First-principles data

Compound	Symmetry	System	Method	Remark	Result
trigonal CsKRhF6	P312	-	r²SCAN shifted to the HSE06 gap	-	calculated blueshift of the absorption onset from the bandgap 0.09 eV; lowest photon energy with direct absorption coefficient α_dir ≥ 10 μm⁻¹ 5.21 eV; optical absorption coefficient for vertical transitions at a wavelength of 589 nm 0.00 per μm; ideal PCE at 0.5 μm absorber thickness (direct transitions only) 1.9 %
CsCuCdSe2	Cmme	-	r2SCAN	-	formation energy from the elements -0.84 eV per atom
cubic RhAl2	Fm-3m	-	rMS-RPBEl	-	density of states N(E) averaged over approximately E_F ± 0.2 eV 0.472 states/eV per atom; mean carrier speed at the Fermi energy 8.114 10⁵ m/s
orthorhombic Rb2TeS2	Cmc2_1	-	r2SCAN	-	lowest zone-center optical phonon frequency (negative if imaginary) 45.39 cm-1; average ε_∞ 4.703; orientationally averaged refractive index in the long-wavelength limit 2.169
cubic Ta6RhPd	Pm-3	-	r2SCAN	-	nearest-neighbour spacing d(Ta–Ta) 2.56 angstrom; closest Ta–Pd contact distance 2.88 angstrom; closest Ta–Rh contact distance 2.88 angstrom
BaAu2P4	Fddd	Au vacancy	r²SCAN with HSE06 band edges	-	E(0/-1) - E_VBM 0.08 eV; E_CBM - E(0/-1) 0.60 eV
Ir8SiAs23	Pm	-	r2SCAN	-	mean atomic volume 19.2 Å3/atom
monoclinic ordered W1.5Mo1.5S10	Pm	carriers: holes	HSE06	-	m_h* in the lightest direction (HSE06) 0.34 m0; assured valence-band density of states effective mass at the HSE06 level 0.77 m0; p-type Fermi surface complexity factor calculated with the HSE06 hybrid functional 1.7; assured valence-band Fermi surface complexity factor N_v*K* from HSE06 1.7; smallest HSE06-calculated vertical energy distance from the hole band to the next band near the VB edge 0.08 eV
monoclinic Nb2Se3	P2_1/m	-	r2SCAN	-	root-mean-square band velocity at E_F 2.50 10⁵ m/s; Drude plasma frequency for E ∥ a 1.26 eV; plasma frequency along the b axis 2.30 eV; plasma frequency ω_p along c 1.36 eV
SrYAgSe3	P21/m	-	r²SCAN+rVV10	-	distance to the convex hull 0.0 meV per atom; cohesive energy E_c 4.69 eV per atom; density ρ 5.56 g/cm^3
CoC2O4·2H2O	C2/c	-	r²SCAN+U+rVV10 shifted to the HSE06 gap	-	long-wavelength index of refraction 1.64; electronic contribution to the dielectric constant 2.70; optical constant n at 589 nm 1.67; zero-frequency electronic birefringence Δn(0) 0.284; birefringence at 589 nm 0.307; V_d 42
rhombohedral ordered Cs0.8Rb0.2H	R-3m	-	r²SCAN+rVV10	-	stiffness matrix element C11 19.8 GPa; stiffness matrix element C12 5.1 GPa; stiffness matrix element C13 7.8 GPa; stiffness matrix element C33 17.4 GPa; stiffness matrix element C44 10.7 GPa; stiffness matrix element C14 4.2 GPa
SrGe6N8	Imm2	holes	HSE06 + spin-orbit coupling	-	(PF/τ)_max (300 K) 17 ×10¹⁰ W/(m K² s); (PF/τ)_max (600 K) 27 ×10¹⁰ W/(m K² s); (PF/τ)_max (900 K) 30 ×10¹⁰ W/(m K² s)
monoclinic Ag3(PF6)Br2	C2/m	-	r2SCAN	-	calculated E_gap 2.27 eV
tetragonal Cu4TiTe4	I-42m	-	HSE06 + spin-orbit coupling	-	intrinsic a-axis thermopower at 900 K 218 μV K⁻¹; undoped thermopower at 900 K with ∇T along c -201 μV K⁻¹
orthorhombic La6RuZn5	Immm	-	r2SCAN	-	zinc 3d occupation number per atom 9.9; band center ε_3d − E_F of occupied Zn states -7.20 eV
Nd2(XeF2)5(AsF6)6	C2/m	-	r²SCAN+rVV10	-	formation energy from the elements -2.22 eV per atom
hexagonal YbNiAl	P-62m	-	r2SCAN	-	real part of the dielectric constant at a wavelength of 633 nm -5.3; imaginary part of the dielectric constant at a wavelength of 633 nm 17
cubic V6CoGa	Pm-3	(110) surface, a half-occupied layer of V termination above 2 V and CoGa	r2SCAN	-	tensile surface stress τ averaged over in-plane directions 1.2 N/m
triclinic Cu2PO4	P-1	-	r2SCAN	-	formation energy from the elements -1.52 eV per atom
orthorhombic V3Ga2Al	Cmmm	-	r2SCAN	-	ρ × λ (worst axis) 16.8 ×10⁻¹⁶ Ω m²
cubic BaSrIn	F-43m	(110) surface, slab thickness = 5.8 Å	r2SCAN	-	E_surf 0.43 J m⁻²
orthorhombic YAlO3	Pnma	oxygen 1s core state	HSE06	-	binding energy below the valence band edge 526.62 eV
monoclinic Mn5(SO3)2(SO4)(OH)4·2H2O	P2_1/m	-	r²SCAN+U	-	magnetic moment 0.16 Bohr magnetons per atom
PbICl	Pnma	-	r²SCAN + spin-orbit coupling	-	spin-splitting energy ΔE (VB) 0.00 meV; k-linear spin-splitting coefficient of the valence band 0.00 eV Å; conduction-band spin splitting 0.00 meV; CB spin-splitting coefficient α 0.00 eV Å
cubic CO2	Pa-3	under 2 GPa pressure	r²SCAN+D4	doubtful	hole effective mass (harmonic mean over directions) 3.486 m0
cubic K2SiH6	Fm-3m	-	r²SCAN shifted to the HSE06 gap	-	lowest photon energy with direct absorption coefficient α_dir ≥ 10 μm⁻¹ 6.01 eV; optical absorption coefficient for vertical transitions at a wavelength of 589 nm 0.00 per μm; ideal PCE at 0.5 μm absorber thickness (direct transitions only) 0.1 %
rhombohedral Sb2Se2Te	R-3m	under 3 GPa pressure	rev-vdW-DF2	-	lowest zone-center optical phonon frequency (negative if imaginary) 62.22 cm-1
NaYPaS4	Imma	-	r²SCAN+rVV10	-	m_e*[100] 0.86 m0; b-axis electron effective mass 1.6 m0; conduction-band effective mass along c 1.9 m0
triclinic C13H10N4O	P-1	-	r²SCAN+rVV10	-	carbon 2p occupation number per atom 2.7; barycentre of the filled part of the C 2p band referenced to the valence band edge E_v -5.01 eV; hydrogen 1s occupation number per atom 0.7; barycentre of the filled part of the H 1s band referenced to the valence band edge E_v -5.35 eV; oxygen 2p occupation number per atom 4.6; barycentre of the filled part of the O 2p band referenced to the valence band edge E_v -2.85 eV
beta-PtO2	-	-	r2SCAN	-	mean atomic volume 10.8 Å3/atom
SrSn2As2(0001) grown on Te2O5(001)	-	-	r²SCAN+rVV10	-	closest atomic contact across the interface 2.12 angstrom; interfacial dipole energy -1.54 eV